Calculated properties

r2SCAN meta-GGA run on Ag6Au5Sb (Immm) finished: interband imaginary permittivity ε″ at 3 eV = 6.0, interband imaginary permittivity ε″ at 5 eV = 4.2
r2SCAN meta-GGA run on ScHfZn (I4mm) finished: interband imaginary permittivity ε″ at 0.5 eV = 51, interband imaginary permittivity ε″ at 0.75 eV = 45, interband imaginary permittivity ε″ at 1 eV = 37, interband imaginary permittivity ε″ at 1.25 eV = 30, interband imaginary permittivity ε″ at 1.5 eV = 20, interband imaginary permittivity ε″ at 2 eV = 17
r2SCAN meta-GGA run on V4NiGeC2 (P-6m2) finished: interband imaginary permittivity ε″ at 3 eV = 13, interband imaginary permittivity ε″ at 5 eV = 14
r2SCAN meta-GGA run on RuIrGaAl (F-43m) finished: interband imaginary permittivity ε″ at 0.5 eV = 23, interband imaginary permittivity ε″ at 0.75 eV = 8.0, interband imaginary permittivity ε″ at 1 eV = 4.0, interband imaginary permittivity ε″ at 1.25 eV = 2.4, interband imaginary permittivity ε″ at 1.5 eV = 3.1, interband imaginary permittivity ε″ at 2 eV = 6.8
r2SCAN meta-GGA run on Hf3Re2Zn (P4/mmm) finished: interband imaginary permittivity ε″ at 0.5 eV = 74, interband imaginary permittivity ε″ at 0.75 eV = 28, interband imaginary permittivity ε″ at 1 eV = 12, interband imaginary permittivity ε″ at 1.25 eV = 10, interband imaginary permittivity ε″ at 1.5 eV = 11, interband imaginary permittivity ε″ at 2 eV = 9.7
r2SCAN+rVV10 run on LaBiSe (I4/mmm) finished: interband imaginary permittivity ε″ at 3 eV = 10, interband imaginary permittivity ε″ at 5 eV = 8.8
r2SCAN+rVV10 run on Te2Se (P63/mmc) finished: interband imaginary permittivity ε″ at 0.5 eV = 207, interband imaginary permittivity ε″ at 0.75 eV = 243, interband imaginary permittivity ε″ at 1 eV = 127, interband imaginary permittivity ε″ at 1.25 eV = 73, interband imaginary permittivity ε″ at 1.5 eV = 46, interband imaginary permittivity ε″ at 2 eV = 20
r2SCAN meta-GGA run on Sc2Ir3Zn (P-3m1) finished: interband imaginary permittivity ε″ at 3 eV = 9.7, interband imaginary permittivity ε″ at 5 eV = 15
r2SCAN meta-GGA run on PrMg12 (I4/mmm) finished: interband imaginary permittivity ε″ at 3 eV = 6.2, interband imaginary permittivity ε″ at 5 eV = 1.1
r2SCAN+rVV10 run on Sr2ZnInN (P21/m) finished: interband imaginary permittivity ε″ at 0.5 eV = 25, interband imaginary permittivity ε″ at 0.75 eV = 22, interband imaginary permittivity ε″ at 1 eV = 11, interband imaginary permittivity ε″ at 1.25 eV = 9.7, interband imaginary permittivity ε″ at 1.5 eV = 9.1, interband imaginary permittivity ε″ at 2 eV = 8.3
r2SCAN meta-GGA run on Mn2NbGa (P4/mmm) finished: interband imaginary permittivity ε″ at 0.5 eV = 44, interband imaginary permittivity ε″ at 0.75 eV = 34, interband imaginary permittivity ε″ at 1 eV = 27, interband imaginary permittivity ε″ at 1.25 eV = 21, interband imaginary permittivity ε″ at 1.5 eV = 17, interband imaginary permittivity ε″ at 2 eV = 19
r2SCAN meta-GGA run on Nb4NiB (P4/mcc) finished: interband imaginary permittivity ε″ at 0.5 eV = 107, interband imaginary permittivity ε″ at 0.75 eV = 93, interband imaginary permittivity ε″ at 1 eV = 64, interband imaginary permittivity ε″ at 1.25 eV = 46, interband imaginary permittivity ε″ at 1.5 eV = 36, interband imaginary permittivity ε″ at 2 eV = 27